Calculated properties

We ran r²SCAN on As6 Ga1 In5 (P31m) and found that its density is 5.512 g/cm3, its nearest-neighbor distance averaged over all atoms is 2.564 Å, its lattice constant a is 7.372 Å, its unit-cell edge length c is 6.998 Å, its mean bond length at the In site for 4-fold coordination is 2.642 Å and its mean bond length at the Ga site for 4-fold coordination is 2.473 Å.

When Be1 Cd3 Te4 (I-42m) is calculated with r2SCAN+rVV10, the density is 5.73 g/cm3, the energy relative to the most stable decomposition products is 15 meV/atom and the energy of cohesion is 2.72 eV atom⁻¹.

We ran r²SCAN on D019 PuGa3 and found that its density is 9.65 g/cm3. As measured, it has a density of 9.48 g/cm³ (Ni3Sn type, X-ray).

When CoAl2S4 (P21/m) is calculated with r2SCAN+rVV10, the density is 2.97 g/cm3 and the energy of cohesion is 4.58 eV atom⁻¹.

When Au1 Cr1 Mg2 (P4/mmm) is calculated with r²SCAN, the density is 6.96 g/cm3, the energy relative to the most stable decomposition products is 111 meV/atom, the energy of cohesion is 2.86 eV atom⁻¹ and the total DOS at the Fermi energy is 0.27 per eV per atom.

We ran r2SCAN+U on Cr2 O7 Tm2 (P21) and found that its density is 6.61 g/cm3 and its energy relative to the most stable decomposition products is 86 meV/atom.

We ran r²SCAN on Ca1 F4 Pb1 (P4/mmm) and found that its density is 5.84 g/cm3, its energy relative to the most stable decomposition products is 21 meV/atom and its energy of cohesion is 4.78 eV atom⁻¹.

When Ba2 Mn1 O5 Ti1 (Ima2) is calculated with r2SCAN+U, the density is 5.75 g/cm3 and the energy relative to the most stable decomposition products is 44 meV/atom.

When Cu4 O4 Pb1 Sr1 (P21/c) is calculated with r2SCAN+U, the density is 6.61 g/cm3 and the energy relative to the most stable decomposition products is 35 meV/atom.

When NiZn2Al (Pmma) is calculated with r²SCAN, the density is 6.93 g/cm3, the energy relative to the most stable decomposition products is 36 meV/atom, the energy of cohesion is 3.12 eV atom⁻¹ and the total DOS at the Fermi energy is 0.30 per eV per atom.

We ran r2SCAN+rVV10 on amorphous yttrium lutetium oxide (Lu/(Y+Lu) = 0.36) (remark: a learned potential made the glass) and found that its density is 6.562 g/cm3, its elastic modulus is 118.934 GPa, its cation coordination number (mean) is 5.996, its average bond distance is 2.259 Å and its formation energy E_f is -3.791 eV atom⁻¹.

We ran HSE06 on K2Li4LaAcAs4 (C2/m) and found that its density is 4.213 g/cm3, its nearest-neighbor distance averaged over all atoms is 2.818 Å, its lattice constant a is 19.12 Å, its cell length b is 4.481 Å, its unit-cell edge length c is 7.767 Å and its angle between the a and c axes of the conventional cell is 113.9 deg.

When C3 In1 N1 Si3 (Pm) is calculated with r²SCAN, the density is 4.551 g/cm3, the nearest-neighbor distance averaged over all atoms is 1.879 Å, the lattice constant a is 5.211 Å, the cell length b is 3.148 Å, the unit-cell edge length c is 5.541 Å and the angle between the a and c axes of the conventional cell is 90.33 deg.

We ran r2SCAN+U on N4 Sn1 Sr4 (P-1) and found that its density is 5.01 g/cm3 and its energy relative to the most stable decomposition products is 30 meV/atom.

We ran r²SCAN on Ba1 Pd2 Zn5 (Immm) and found that its density is 7.239 g/cm3, its nearest-neighbor distance averaged over all atoms is 2.632 Å, its lattice constant a is 4.146 Å, its cell length b is 7.358 Å, its unit-cell edge length c is 10.18 Å and its mean first-shell distance ⟨R⟩ for the Zn site is 2.815 Å.

When amorphous Si-Zr-Al-O-N (cation ratio Si:Zr:Al = 66:22:12, N/(N+O) = 0.66) is calculated with r2SCAN+rVV10 (remark: a learned potential made the glass), the density is 3.57 g/cm3.

When Cu1 Te2 Y1 (R3m) is calculated with r²SCAN, the density is 5.041 g/cm3, the nearest-neighbor distance averaged over all atoms is 2.757 Å, the lattice constant a is 4.450 Å, the unit-cell edge length c is 23.49 Å and the mean bond length between the Y site and its 4 nearest neighbours is 2.943 Å.

When amorphous Al-Si-O-N (cation ratio Al:Si = 50:50, N/(N+O) = 0.12) is calculated with a learned potential, the density is 2.631 g/cm3, the atom density is 78.431 atoms/nm³ and the mean coordination number (CN) of cations is 4.146.

When Mg1 Nb1 (C2/m) (ISPIN = 1) is calculated with r²SCAN, the density is 4.79 g/cm3, the energy of cohesion is 4.05 eV atom⁻¹ and the total DOS at the Fermi energy is 0.879 per eV per atom.

We ran r²SCAN on Lu5 O12 Sc1 W1 (P1) and found that its density is 9.022 g/cm3, its nearest-neighbor distance averaged over all atoms is 2.043 Å, its lattice constant a is 6.214 Å, its cell length b is 6.301 Å, its unit-cell edge length c is 6.344 Å and its mean bond length between the Sc site and its 7 nearest neighbours is 2.275 Å.

When amorphous As–Se–S (7 at.% As, 24 at.% Se and 69 at.% S) is calculated with r2SCAN+rVV10 (remark: a learned potential made the glass), the density is 2.715 g/cm3, the elastic modulus is 10.426 GPa, the average coordination number is 2.060, the average bond distance is 2.172 Å and the formation energy E_f is 0.080 eV atom⁻¹.

When Sb2 Sr1 Zn2 (P-3m1) is calculated with r2SCAN+rVV10, the density is 5.73 g/cm3, the energy relative to the most stable decomposition products is -34 meV/atom, the energy of cohesion is 2.77 eV atom⁻¹ and the total DOS at the Fermi energy is 0.01 per eV per atom.

We ran r2SCAN+rVV10 on AsPO4 (P21/m) and found that its density is 3.74 g/cm3.

When amorphous tantalum tungsten oxide (W/(Ta+W) = 0.05) is calculated with r2SCAN+rVV10 (remark: a learned potential made the glass), the density is 7.546 g/cm3, the elastic modulus is 98.853 GPa, the cation coordination number (mean) is 5.684, the average bond distance is 1.953 Å and the formation energy E_f is -2.987 eV atom⁻¹.

We ran r2SCAN+rVV10 on Cd6 Hg1 Te7 (R3) and found that its density is 6.06 g/cm3, its energy relative to the most stable decomposition products is 2 meV/atom and its energy of cohesion is 2.34 eV atom⁻¹.

When Si1 Sn5 (P-1) is calculated with r²SCAN, the density is 5.25 g/cm3, the energy relative to the most stable decomposition products is 45 meV/atom, the energy of cohesion is 3.45 eV atom⁻¹ and the total DOS at the Fermi energy is 0.01 per eV per atom.

When amorphous Fe77B13Nb10 is calculated with r²SCAN (remark: a learned potential made the glass), the density is 7.63 g/cm3.

We ran r2SCAN+rVV10 on amorphous TaSiGeOx (Ta:Si:Ge = 74:18:8) (remark: a learned potential made the glass) and found that its density is 6.251 g/cm3, its elastic modulus is 85.049 GPa, its cation coordination number (mean) is 5.180, its average bond distance is 1.890 Å and its formation energy E_f is -2.905 eV atom⁻¹.

When Co2MnSn (Fm-3m) is calculated with PBEsol, the density is 9.43 g/cm3, the energy relative to the most stable decomposition products is 26 meV/atom and the total DOS at the Fermi energy is 0.32 per eV per atom.

We ran r²SCAN on Al2 Ta2 Ti1 W3 (Pm) and found that its density is 13.11 g/cm3, its nearest-neighbor distance averaged over all atoms is 2.578 Å, its lattice constant a is 4.988 Å, its cell length b is 5.089 Å, its unit-cell edge length c is 5.067 Å and its angle between the a and c axes of the conventional cell is 90.74 deg.

When C2 Hf1 In2 V3 (P3m1) is calculated with r²SCAN, the density is 8.42 g/cm3.

We ran r²SCAN on B1 Ba1 Sc1 Se4 (P21/m) and found that its density is 4.97 g/cm3.